Y$_{3}$Sc$_{3}$CuTe$_{2}$ [P$\bar{6}$2m, #189] by r2SCAN → wavelength (dip in reflectance) 490 nm, reflectance (dip in reflectance) 34 %
SbFeO$_{3}$ [Pm, #6] by r2SCAN (remark: not the ground state) → energy of formation -1.40 eV per atom
Ba$_{4}$SeS$_{3}$ [Cmmm, #65], point defect V$_{\mathrm{S}}$, Wyckoff 4e, x = 0.25, y = 0.25, z = 0 by r2SCAN+rVV10 with HSE06 band edges (remark: further charges may be stable) → zero phonon line (hole capture at charge +1) 1.70 eV, mean phonon energy (hole capture at charge +1) 17 meV
GaAlNSb [Pmc2$_{1}$, #26] by r2SCAN → volume 18.4 Å³ per atom
Na3ClBr2 [P-3m1] by PBEsol+SOC → elastic constant C13 15.95 GPa, elastic constant C33 36.10 GPa, elastic constant C44 15.94 GPa, Poisson's ratio (Hill average) 0.260, longitudinal speed of sound in a polycrystal 3.676 km/s, transverse speed of sound in a polycrystal 2.094 km/s
Ni$_{2}$PdF$_{8}$ [C2/m, #12], at a temperature of 300 K by r2SCAN+U → frequency below which heat is carried (50%) 53 cm-1, frequency below which heat is carried (90%) 148 cm-1
cubic YN(100) on cubic LaAlO$_{3}$(100) by r2SCAN+rVV10 with HSE06 band edges → valence offset (film less substrate) 3.02 eV, conduction offset (film less substrate) -0.781 eV
Li$_{3}$MgHf$_{12}$N$_{16}$ [Amm2, #38] by r2SCAN → least plasma energy over polarisations 1.66 eV, ratio of the second-greatest to the greatest of the three principal plasma energies 1, share of sunlight that a flat surface absorbs 45 %, transmittance of daylight through a film 10 nm thick 79 %, plasmonic quality −ε1/ε2 at 633 nm 1.01, reflectance at 633 nm 62 %
SrN$_{3}$F [P2$_{1}$/m, #11] by r2SCAN → static permittivity 6.9
InAlS$_{3}$ [Cmc2$_{1}$, #36], at a temperature of 300 K by r2SCAN+rVV10 → frequency below which heat is carried (50%) 56 cm-1, frequency below which heat is carried (90%) 123 cm-1
Ti$_{3}$FeCo$_{2}$ [P$\bar{3}$m1, #164] by r2SCAN → states at the Fermi level per eV per atom of its element (Ti 3d) 0.53, states at the Fermi level per eV per atom of its element (Fe 3d) 0.29, states at the Fermi level per eV per atom of its element (Co 3d) 0.19
CaPtBi [F$\bar{4}$3m, #216] by r2SCAN+rVV10 (remark: metallic, and in good metals electrons carry most of the heat) → bulk over shear modulus 2.58, longitudinal sound speed 3.44 km/s, transverse sound speed 1.74 km/s, mean sound speed 1.95 km/s, Debye temperature 198 K, minimum lattice thermal conductivity 0.45 W/(m K)
FeCuSb$_{2}$Te$_{2}$ [Pmc2$_{1}$, #26] by PBEsol (remark: not the ground state) → energy of mixing from CuSbTe and FeSbTe in the Pnma structure 0.753 meV/atom, Poisson's ratio (Hill average) 0.353, longitudinal speed of sound in a polycrystal 3.337 km/s, transverse speed of sound in a polycrystal 1.591 km/s, elastic Debye temperature 176.2 K
CdPdF$_{6}$ [R$\bar{3}$, #148], point defect Pd$_{\mathrm{Cd}}$, at the allowed chemical potentials that minimize its formation energy by r2SCAN with HSE06 band edges (remark: further charges may be stable) → formation energy with Fermi level at valence band top (charge +2) -2.45 eV, formation energy with Fermi level at valence band top (charge +1) -1.65 eV, formation energy with Fermi level at valence band top (charge 0) -0.01 eV
D011 nickel trialuminide, at a temperature of 300 K by r2SCAN → median free path (heat carriers) 28 nm, median speed (heat carriers) 3.9 km/s, median lifetime (heat carriers) 7.0 ps
KPtO2 [Cmcm] by r2SCAN → sizes of spin moments (with spin-orbit coupling, Pt) 0.24 μB, sizes of spin moments (with spin-orbit coupling, O) 0.19 μB
silver metaborate [Cc, #9] by r2SCAN → largest Pockels coefficient 4.41 pm/V, largest n3r 27.1 pm/V, largest n3r over the permittivity along the field 3.81 pm/V
Rh2O3(II)-type alumina, point defect V$_{\mathrm{Al}}$ by HSE06 → transition level above valence band (-2/-3) 2.37 eV, transition level below conduction band (-2/-3) 5.12 eV
Ca$_{2}$Ir$_{4}$GaGe$_{3}$ [P$\bar{4}$m2, #115] by r2SCAN → states at the Fermi level per eV per atom of its element (Ca 3d) 0.26, states at the Fermi level per eV per atom of its element (Ir 5d) 0.38, states at the Fermi level per eV per atom of its element (Ga 4s) 0.067, states at the Fermi level per eV per atom of its element (Ga 4p) 0.33, states at the Fermi level per eV per atom of its element (Ge 4s) 0.060, states at the Fermi level per eV per atom of its element (Ge 4p) 0.28
HfTi3Zn2 [P4mm] by r2SCAN → mean Bader basin volume (Hf) 20.3 Å³, mean Bader basin volume (Zn) 19.8 Å³
NaCa$_{2}$IO$_{6}$ [P2$_{1}$/c, #14], at a temperature of 600 K by r2SCAN → cubic forces at classical thermal displacements percent of harmonic 20, four phonon percent of heat carrying phonons scattering 19, tunnelling percent of conductivity 38
a-CaO–SiO$_{2}$–Al$_{2}$O$_{3}$ (44.9 mol% CaO, 42.7 mol% SiO$_{2}$, 12.4 mol% Al$_{2}$O$_{3}$) by r2SCAN+rVV10 (remark: a learned potential made the glass; this method failed its lab check; its conductivities tend to be low) → Allen-Feldman thermal conductivity at 300 K 0.870 W/(m K), thermal diffusivity at 300 K 0.425 mm²/s
type-VIII clathrate silicon by r2SCAN (remark: signs depend on the cell's orientation) → ions' part of the Pockels coefficient (r41) 0.01 pm/V
CaMg$_{14}$ZnO$_{16}$ [P4/mmm, #123] by HSE06 → computed band gap 5.58 eV
YMgNi [P$\bar{6}$2m, #189] by r2SCAN → states at the Fermi level 0.91 per eV per atom
Ca$_{3}$B$_{2}$S$_{6}$ [C2/c, #15], valence-band holes by r2SCAN with spin–orbit coupling → Seebeck coefficient at 900 K (doping 1e+18 per cm³) 733 μV/K, Seebeck coefficient at 900 K (doping 1e+19 per cm³) 534 μV/K, Seebeck coefficient at 900 K (doping 1e+20 per cm³) 336 μV/K, Seebeck coefficient at 900 K (doping 1e+21 per cm³) 139 μV/K
Co$_{3}$Cu$_{2}$Ni [C2/m, #12] by PBEsol → net moment 0.89 μB per atom
Ga$_{2}$Se$_{5}$(1 0 $\bar{1}$) surface [C2/m, #12], terminated by half a plane of Se, with Se and Se beneath by r2SCAN+rVV10 → outer atoms move out from slab middle (Se) -0.43 Å
Pb$_{3}$Hg$_{3}$S$_{2}$Se$_{4}$ [P$\bar{3}$m1, #164] by PET-OMat-S (machine-learned potential) → energy of formation -0.29 eV per atom
V2WMo [P4/mmm] by r2SCAN → field gradient Vzz (Mo) 1.03 ×10²¹ V/m², field gradient's asymmetry (Mo) 0.00, quadrupole coupling size (Mo) 0.550 MHz, highest NQR line (Mo) 0.165 MHz
CsNaTiO$_{3}$ [Cmcm, #63], point defect Ti$_{\mathrm{Na}}$ by r2SCAN with HSE06 band edges → emission width at 300 K (hole capture at charge +2) 0.74 eV
GaVF$_{4}$ [C2/c, #15] by HSE06 → computed band gap 2.55 eV